DFT results

[r²SCAN] Sr2Ni2GeN (Immm, #71): DOS at the Fermi level = 0.49 per eV per atom
[HSE06] V2GeO6(100) surface (C2/m, #12), film thickness 20.6 Å: density of states within about 0.2 eV of the Fermi energy = 0.136 states/eV per atom, spin polarization near the Fermi level = 100 %, largest local spin magnetic moment μ_spin = 1.009 μB
[r²SCAN] YAg3P2S8 (C2/c), at 300 K: lattice contribution to the thermal conductivity parallel to a = 0.53 W/(m·K), κ_L along b = 0.66 W/(m·K), phonon thermal conductivity parallel to c = 0.67 W/(m·K)
[r2SCAN+rVV10] C7H13IO5 (C2, #5): E_hull = 223 meV per atom, cohesive energy = 4.29 eV atom⁻¹, ρ = 2.06 g/cc, formation energy per atom including spin-orbit coupling = -0.438 eV atom⁻¹
[r²SCAN] Be2SiO4 (R-3): effective mass of electrons = 0.52 mₑ
[r²SCAN] CoMn2S4 (Fd-3m): average Bader volume of Co = 12.5 Å^3, average Bader volume of Mn = 9.8 Å^3, average Bader volume of S = 22.3 Å^3
[r2SCAN+U] CaMnO2 (Pmmn, #59): single-crystal elastic constant C44 = 72.7 GPa, single-crystal elastic constant C55 = 45.0 GPa, single-crystal elastic constant C66 = 77.0 GPa
[r²SCAN] La6MoO12 (R-3, #148): total (electronic + ionic) dielectric constant = 31.5
[r2SCAN+rVV10] Ti2O(0001) (P-3m1)/ScPd3(111) (Pm-3m) stack, fit 3: work of interfacial separation = 4.78 J/m^2, shortest film–substrate distance = 2.68 Å, contact potential = 0.217 eV
[r2SCAN+rVV10] CaSc2I6 (P-1, #2): hole effective mass along the b axis = 2.5 mₑ
[MACE-MPA-0 (machine-learned potential)] In4SiO8 (C2/m, #12): frequency of the lowest Γ-point optical mode (negative values denote imaginary frequencies) = -286.2 cm^-1
[r2SCAN+rVV10] Ag5S3 (P2_1/c, #14): formation energy = -0.08 eV atom⁻¹